Computed values

Crystal	Space group	System	Method	Remark	Result	lab value
orthorhombic CrSn2F11	Iba2	-	r2SCAN+U	-	hull distance 89 meV/atom; ρ 5.02 g/cm3; formation energy per atom including spin-orbit coupling -2.662 eV atom⁻¹	-
Rb2P3	Fmmm	holes	r2SCAN with spin–orbit coupling	The undoped crystal's own electrons and holes change the coefficient by 10 μV/K or more up to 10¹⁸ per cm³ at 900 K, and the second set's often at heavier doping and lower temperature too. Those values hang on the gap, and on giving electrons and holes the same relaxation time. r2SCAN usually makes a gap too narrow. HSE06 gives these bands a gap of 1.35 eV	thermoelectric power at 600 K and a carrier density of 1e+18 cm⁻³ 576 μV K⁻¹; thermoelectric power at 600 K and a carrier density of 1e+19 cm⁻³ 379 μV K⁻¹; thermoelectric power at 600 K and a carrier density of 1e+20 cm⁻³ 194 μV K⁻¹; thermoelectric power at 600 K and a carrier density of 1e+21 cm⁻³ 65 μV K⁻¹	-
rhombohedral Li3CuCl4	R3m	-	DFT (LDA)	without LO-TO splitting	highest-frequency Γ mode without LO–TO splitting 459 cm-1	-
8H-ZnS	P63mc	+1.6% (11-20) biaxial strain	DFT-r2SCAN	-	lowest Γ-point phonon frequency excluding acoustic modes (imaginary reported as negative) 33.71 cm-1; one-third of the trace of the high-frequency dielectric tensor 5.426; direction-averaged n(0) 2.329	unstrained ZnS (sphalerite, F-43m): electronic permittivity 5.2; unstrained ZnS (zincblende, F-43m): refractive index 2.3
cubic BAs	F-43m	-	ensemble Monte Carlo (on r2SCAN's valleys corrected by HSE06)	with couplings borrowed from higher states	v_drift (electrons, F = 100 kV/cm) 1.02 10⁷ cm/s	-
orthorhombic Cu2SiTe2Se	Cmc21	-	r2SCAN shifted to the HSE06 gap	-	refractive index na at 589 nm 3.56; refractive index along the b axis at 589 nm 3.45; index of refraction along c at a wavelength of 589 nm 3.13	-
Y4ZnGa3	Imm2	(010) surface, 6.4 Å film	DFT-PBEsol	-	work function 3.42 eV	-
ullmannite-type PdSbS	P213	-	Meep, on r2SCAN+rVV10	-	extinction ratio of the wire-grid polariser at a wavelength of 248 nm 24.5 dB; WGP transmission T (λ = 248 nm) 44 %	-
monoclinic SbS2	C2/m	+3% biaxial strain in (001), no Poisson relaxation	DFT (LDA)	-	calculated bandgap 0.94 eV	-
LaPt5 on CdZnTe2(001)	-	-	r2SCAN with HSE06 band edges	this method failed its lab check	n-type barrier height 0.59 eV; p-type barrier height 0.89 eV	-
Ba2FeScO5	P21/m	-	r2SCAN+U	-	incompressibility 100 GPa	-
Sn3SbAs2	Fmm2	-	r2SCAN+rVV10	-	ρλ figure of merit along the worst transport axis 57.6 ×10⁻¹⁶ Ω m²	-
rhombohedral LaAg3Cl6	R-3	-	r2SCAN+rVV10	-	silver 4d occupation number per atom 9.9; DOS-weighted average of E − E_VBM over occupied Ag 4d states -1.55 eV; lanthanum 5d occupation number per atom 1.6; lanthanum 4f occupation number per atom 0.2; DOS-weighted average of E − E_VBM over occupied La 4f states -1.79 eV; chlorine 3p occupation number per atom 5.5	-
HfOs	Pm-3m	-	HSE06 with spin–orbit coupling	-	carrier concentration n = p in the undoped material at room temperature 8.1e+20 cm^-3; carrier concentration n = p in the undoped material at 600 K 8.2e+20 cm^-3; carrier concentration n = p in the undoped material at 900 K 8.5e+20 cm^-3	-
H4NF-III	-	-	DFT-HSE06	-	calculated minimum direct band gap 8.595 eV	-
SrLaAgSe2S	Cmcm	Se vacancy	r2SCAN+rVV10 with HSE06 band edges	further charges may be stable	zero-phonon line for electron capture in charge state +2 1.33 eV; structural relaxation energy after a defect of charge +2 captures an electron 0.66 eV; mean energy of the phonons coupled to electron capture by a center of charge +2 14 meV; Huang–Rhys factor S (lower bound, electron capture, q = +2) 48.3; classical activation energy for non-radiative electron capture by a centre of charge +2 0.17 eV; vertical emission energy for radiative electron capture by the +2 state 0.67 eV	-
Nb5Si3	I4/mcm	-	DFT-r2SCAN	-	shear modulus 134 GPa; E 330 GPa; Poisson's ratio (μ) 0.23; ρ 7.07 g/cm3; bulk modulus 205 GPa; universal anisotropy factor AU 0.03	Young's modulus 330 GPa, density 7.15 g/cm³ (β, W5Si3 type)
non-crystalline Si-Al-O-N (cation ratio Si:Al = 76:24, N/(N+O) = 0.18)	-	-	r2SCAN+rVV10	a learned potential made the glass; this method failed its lab check; its conductivities tend to be low	Allen–Feldman κ at 100 K 0.454 W/m·K; Allen–Feldman κ at 150 K 0.667 W/m·K; Allen–Feldman κ at 200 K 0.821 W/m·K; Allen–Feldman κ at 250 K 0.934 W/m·K; Allen–Feldman κ at 400 K 1.14 W/m·K; Allen–Feldman κ at 500 K 1.21 W/m·K	-
monoclinic YPd2F8	C2/m	-	DFT-r2SCAN	-	stiffness matrix element C46 2.5 GPa	-
hexagonal Th7Rh3	P63mc	-	MS2	-	enthalpy of formation -0.52 eV atom⁻¹	formation enthalpy -757.3 kJ/mol (hexagonal, 298 K)
hexagonal HfCuSn	P63mc	-	DFT-r2SCAN	without LO-TO splitting	highest-frequency Γ mode without LO–TO splitting 208 cm-1	-
monoclinic CsRbWS4	P21/m	temp. 300 K	r2SCAN+rVV10	-	lattice thermal conductivity κL of an individual 100 nm crystallite along the a axis 0.38 W/m·K; intragrain lattice thermal conductivity along b for a grain size of 100 nm 0.56 W/m·K; lattice contribution to the thermal conductivity along c within one grain of size 100 nm 0.36 W/m·K	-
tetragonal Pr2BiTe	I41/amd	-	r2SCAN+rVV10	-	enthalpy of formation -1.49 eV atom⁻¹	-
tetragonal VW5Mo4	P4/mmm	-	DFT-r2SCAN	-	incompressibility 290 GPa	-